Computed values

| Crystal | Symmetry | Case | Theory | Remark | Result |
|---|---|---|---|---|---|
| Ba3Al3P5 | R-3c | electrons | HSE06 hybrid DFT | - | max. power factor/τ (T = 300 K) 6.4 ×10¹⁰ W/(m K² s); max. power factor/τ (T = 600 K) 8.2 ×10¹⁰ W/(m K² s); max. power factor/τ (T = 900 K) 9.2 ×10¹⁰ W/(m K² s) |
| SiO2 (silica) | P6322 | electrons | r²SCAN + SOC | - | max. power factor/τ (T = 300 K) 3.1 ×10¹⁰ W/(m K² s); max. power factor/τ (T = 600 K) 8.9 ×10¹⁰ W/(m K² s); max. power factor/τ (T = 900 K) 16 ×10¹⁰ W/(m K² s) |
| Cs1 H4 Li1 N2 O6 S2 | P-1 | electrons | r²SCAN + SOC | - | max. power factor/τ (T = 300 K) 3.0 ×10¹⁰ W/(m K² s); max. power factor/τ (T = 600 K) 8.4 ×10¹⁰ W/(m K² s); max. power factor/τ (T = 900 K) 15 ×10¹⁰ W/(m K² s) |
| Al2 S8 Zn5 | I-4m2 | holes | r²SCAN + SOC | - | max. power factor/τ (T = 300 K) 21 ×10¹⁰ W/(m K² s); max. power factor/τ (T = 600 K) 39 ×10¹⁰ W/(m K² s); max. power factor/τ (T = 900 K) 46 ×10¹⁰ W/(m K² s) |
| YAlGeO5 | Pbam | holes | r²SCAN + SOC | The holes are so heavy that they may hop rather than move in bands, which the calculation assumes | max. power factor/τ (T = 300 K) 15 ×10¹⁰ W/(m K² s); max. power factor/τ (T = 600 K) 16 ×10¹⁰ W/(m K² s); max. power factor/τ (T = 900 K) 16 ×10¹⁰ W/(m K² s) |
| InF3 | R-3c | electrons | r²SCAN + SOC | - | max. power factor/τ (T = 300 K) 3.0 ×10¹⁰ W/(m K² s); max. power factor/τ (T = 600 K) 8.3 ×10¹⁰ W/(m K² s); max. power factor/τ (T = 900 K) 15 ×10¹⁰ W/(m K² s) |
| CoPSe (cobalt phosphoselenide) | Pbca | electrons | HSE06 + SOC | - | maximum power factor per unit relaxation time (PF/τ) for Seebeck magnitudes ≥ 100 μV/K at 300 K 5.6 ×10¹⁰ W/(m K² s) |
| AlAsO4 (aluminum arsenate) | I-4 | holes | r²SCAN + SOC | The holes are so heavy that they may hop rather than move in bands, which the calculation assumes | max. power factor/τ (T = 300 K) 15 ×10¹⁰ W/(m K² s); max. power factor/τ (T = 600 K) 13 ×10¹⁰ W/(m K² s); max. power factor/τ (T = 900 K) 12 ×10¹⁰ W/(m K² s) |
| Cu2ZnSiSe4 | I-42m | electrons | r²SCAN + SOC | The undoped crystal's own electrons and holes change the coefficient by 10 μV/K or more up to 10¹⁸ per cm³ at 900 K, and the second set's often at heavier doping and lower temperature too. Those values hang on the gap, and on giving electrons and holes the same relaxation time. r2SCAN usually makes a gap too narrow. HSE06 gives these bands a gap of 1.50 eV | maximum power factor per unit relaxation time (PF/τ) for Seebeck magnitudes ≥ 100 μV/K at 300 K 1.4 ×10¹⁰ W/(m K² s); maximum power factor per unit relaxation time (PF/τ) for Seebeck magnitudes ≥ 100 μV/K at 600 K 4.7 ×10¹⁰ W/(m K² s) |
| Bi10Mo3O24 | C2 | holes | r²SCAN + SOC | The holes are so heavy that they may hop rather than move in bands, which the calculation assumes | max. power factor/τ (T = 300 K) 3.8 ×10¹⁰ W/(m K² s); max. power factor/τ (T = 600 K) 5.6 ×10¹⁰ W/(m K² s); max. power factor/τ (T = 900 K) 6.8 ×10¹⁰ W/(m K² s) |
| Ruddlesden–Popper Sr3Ti2O7 | I4/mmm | electrons | HSE06 + SOC | - | max. power factor/τ (T = 300 K) 8.1 ×10¹⁰ W/(m K² s); max. power factor/τ (T = 600 K) 20 ×10¹⁰ W/(m K² s); max. power factor/τ (T = 900 K) 31 ×10¹⁰ W/(m K² s) |
| Cu2SnS3 | Cc | electrons | HSE06 + SOC | - | maximum power factor per unit relaxation time (PF/τ) for Seebeck magnitudes ≥ 100 μV/K at 600 K 3.6 ×10¹⁰ W/(m K² s); maximum power factor per unit relaxation time (PF/τ) for Seebeck magnitudes ≥ 100 μV/K at 900 K 9.9 ×10¹⁰ W/(m K² s) |
| Bi1 In3 S6 | P21/m | holes | HSE06 + SOC | - | max. power factor/τ (T = 300 K) 5.5 ×10¹⁰ W/(m K² s); max. power factor/τ (T = 600 K) 9.5 ×10¹⁰ W/(m K² s); max. power factor/τ (T = 900 K) 17 ×10¹⁰ W/(m K² s) |
| HgO (mercuric oxide) | P3221 | holes | HSE06 + SOC | - | max. power factor/τ (T = 300 K) 25 ×10¹⁰ W/(m K² s); max. power factor/τ (T = 600 K) 50 ×10¹⁰ W/(m K² s); max. power factor/τ (T = 900 K) 56 ×10¹⁰ W/(m K² s) |
| Ag1 Ge1 In1 Te4 | I-4 | electrons | HSE06 + SOC | - | maximum power factor per unit relaxation time (PF/τ) for Seebeck magnitudes ≥ 100 μV/K at 300 K 7.5 ×10¹⁰ W/(m K² s) |
| F1 S1 Tb1 | P4/nmm | holes | r²SCAN + SOC | - | max. power factor/τ (T = 300 K) 7.5 ×10¹⁰ W/(m K² s); max. power factor/τ (T = 600 K) 25 ×10¹⁰ W/(m K² s); max. power factor/τ (T = 900 K) 49 ×10¹⁰ W/(m K² s) |
| Ag2 Mg1 S4 Sn1 | I-4 | holes | HSE06 + SOC | - | maximum power factor per unit relaxation time (PF/τ) for Seebeck magnitudes ≥ 100 μV/K at 300 K 11 ×10¹⁰ W/(m K² s) |
| Ga3 P1 Te3 | Cm | electrons | HSE06 + SOC | - | maximum power factor per unit relaxation time (PF/τ) for Seebeck magnitudes ≥ 100 μV/K at 300 K 6.6 ×10¹⁰ W/(m K² s) |
| Ag1 O1 P1 Th1 | P4/nmm | holes | r²SCAN + SOC | The undoped crystal's own electrons and holes change the coefficient by 10 μV/K or more up to 10¹⁸ per cm³ at 300 K, up to 10¹⁹ at 600 K and up to 10¹⁹ at 900 K, and the second set's often at heavier doping and lower temperature too. Those values hang on the gap, and on giving electrons and holes the same relaxation time. r2SCAN usually makes a gap too narrow. HSE06 gives these bands a gap of 0.30 eV | maximum power factor per unit relaxation time (PF/τ) for Seebeck magnitudes ≥ 100 μV/K at 300 K 2.1 ×10¹⁰ W/(m K² s); maximum power factor per unit relaxation time (PF/τ) for Seebeck magnitudes ≥ 100 μV/K at 600 K 12 ×10¹⁰ W/(m K² s) |
| Au1 K1 S1 | Cmcm | electrons | HSE06 + SOC | - | max. power factor/τ (T = 300 K) 4.2 ×10¹⁰ W/(m K² s); max. power factor/τ (T = 600 K) 14 ×10¹⁰ W/(m K² s); max. power factor/τ (T = 900 K) 30 ×10¹⁰ W/(m K² s) |
| Li7 Nb1 O6 | R3 | holes | r²SCAN + SOC | - | max. power factor/τ (T = 300 K) 7.5 ×10¹⁰ W/(m K² s); max. power factor/τ (T = 600 K) 17 ×10¹⁰ W/(m K² s); max. power factor/τ (T = 900 K) 20 ×10¹⁰ W/(m K² s) |
| Ag2 Ge1 S4 Sn1 | Pmn21 | electrons | HSE06 + SOC | - | max. power factor/τ (T = 300 K) 18 ×10¹⁰ W/(m K² s); max. power factor/τ (T = 600 K) 48 ×10¹⁰ W/(m K² s); max. power factor/τ (T = 900 K) 68 ×10¹⁰ W/(m K² s) |
| B2 Be1 Ca1 O5 | P21/c | electrons | HSE06 + SOC | - | max. power factor/τ (T = 300 K) 3.3 ×10¹⁰ W/(m K² s); max. power factor/τ (T = 900 K) 19 ×10¹⁰ W/(m K² s) |
| AgZnInSe3 | Cm | holes | HSE06 + SOC | - | max. power factor/τ (T = 300 K) 12 ×10¹⁰ W/(m K² s); max. power factor/τ (T = 600 K) 22 ×10¹⁰ W/(m K² s); max. power factor/τ (T = 900 K) 31 ×10¹⁰ W/(m K² s) |
| Ga1 In1 S1 Se3 Zn1 | P1 | holes | HSE06 + SOC | - | max. power factor/τ (T = 300 K) 11 ×10¹⁰ W/(m K² s); max. power factor/τ (T = 600 K) 31 ×10¹⁰ W/(m K² s); max. power factor/τ (T = 900 K) 49 ×10¹⁰ W/(m K² s) |
| MgHgS2 | Cm | holes | r²SCAN + SOC | - | max. power factor/τ (T = 300 K) 8.8 ×10¹⁰ W/(m K² s); max. power factor/τ (T = 600 K) 26 ×10¹⁰ W/(m K² s); max. power factor/τ (T = 900 K) 45 ×10¹⁰ W/(m K² s) |
| I-copper tungsten selenide | - | electrons | r²SCAN + SOC | The undoped crystal's own electrons and holes change the coefficient by 10 μV/K or more up to 10¹⁸ per cm³ at 900 K, and the second set's often at heavier doping and lower temperature too. Those values hang on the gap, and on giving electrons and holes the same relaxation time. r2SCAN usually makes a gap too narrow. HSE06 gives these bands a gap of 1.89 eV | max. power factor/τ (T = 300 K) 15 ×10¹⁰ W/(m K² s); max. power factor/τ (T = 600 K) 29 ×10¹⁰ W/(m K² s); max. power factor/τ (T = 900 K) 32 ×10¹⁰ W/(m K² s) |
| P1 Sb1 Sr2 Zn1 | Cmc21 | holes | r²SCAN + SOC | The undoped crystal's own electrons and holes change the coefficient by 10 μV/K or more up to 10¹⁸ per cm³ at 600 K and up to 10¹⁹ at 900 K, and the second set's often at heavier doping and lower temperature too. Those values hang on the gap, and on giving electrons and holes the same relaxation time. r2SCAN usually makes a gap too narrow. HSE06 gives these bands a gap of 0.62 eV | max. power factor/τ (T = 300 K) 3.0 ×10¹⁰ W/(m K² s); max. power factor/τ (T = 600 K) 8.0 ×10¹⁰ W/(m K² s); max. power factor/τ (T = 900 K) 14 ×10¹⁰ W/(m K² s) |
| Ag3 S2 Se2 Ta1 | Cmm2 | holes | r²SCAN + SOC | - | max. power factor/τ (T = 300 K) 15 ×10¹⁰ W/(m K² s); max. power factor/τ (T = 600 K) 38 ×10¹⁰ W/(m K² s); max. power factor/τ (T = 900 K) 55 ×10¹⁰ W/(m K² s) |
| Ag2 Al2 Se3 Te1 | C2 | holes | r²SCAN + SOC | - | maximum power factor per unit relaxation time (PF/τ) for Seebeck magnitudes ≥ 100 μV/K at 300 K 15 ×10¹⁰ W/(m K² s) |
| Ba3 Mg2 O14 Si4 Sr1 | Cm | holes | r²SCAN + SOC | The holes are so heavy that they may hop rather than move in bands, which the calculation assumes | max. power factor/τ (T = 300 K) 9.1 ×10¹⁰ W/(m K² s); max. power factor/τ (T = 600 K) 11 ×10¹⁰ W/(m K² s); max. power factor/τ (T = 900 K) 11 ×10¹⁰ W/(m K² s) |
| Mg2 Mo1 O6 Zn1 | R3 | holes | HSE06 + SOC | - | max. power factor/τ (T = 300 K) 21 ×10¹⁰ W/(m K² s); max. power factor/τ (T = 600 K) 42 ×10¹⁰ W/(m K² s); max. power factor/τ (T = 900 K) 53 ×10¹⁰ W/(m K² s) |